Formula & Symmetry & Functional & Result \\
\hline
CSi3 & R3m & DFT-PBEsol & cell volume (hexagonal axes, 12 atoms) 170.3 Å³ \\
BaTe₂Y & No. 166 & DFT (LDA) & cell volume V (hexagonal axes, Z = 3) 394.1 Å³; volume per atom 32.84 Å³ \\
BaFeO₆Ru & No. 149 & DFT-r2SCAN & unit cell volume (9 atoms) 127.9 Å³; volume per atom 14.21 Å³ \\
Au₃Mg₅Sn & No. 193 & DFT-r2SCAN & unit cell volume (18 atoms) 348.8 Å³ \\
Co₂LiSi & No. 225 & DFT-HSE06 & volume of the unit cell (Z = 4) 155.8 Å³ \\
Hg₃MgTe₄ & No. 6 & SevenNet-0+D3(BJ) (machine-learned potential) & conventional cell volume 277.5 Å³; number of formula units Z 1; volume per atom 34.69 Å³ \\
H₄IN & No. 129 & rev-vdW-DF2 & unit cell volume (12 atoms) 162.6 Å³; volume per atom 13.55 Å³ \\
Sn2MnO4 & Fd-3m & PBE+U & volume of the unit cell (Z = 8) 836.6 Å³ \\
Lu4FeCd3 & P4/mmm & GAM & volume of the conventional unit cell 194.2 Å³; number of atoms in the cell 8 \\
Ta2WTi & Fm-3m & rSCAN & unit cell volume 271.9 Å³; number of atoms in the cell 16 \\
CaMg5Ga2 & Immm & DFT-r2SCAN & volume of the unit cell (Z = 2) 365.9 Å³ \\
MoPt & No. 123 & DFT-r2SCAN & cell volume 30.29 Å³; number of atoms in the cell 2; volume per atom 15.15 Å³ \\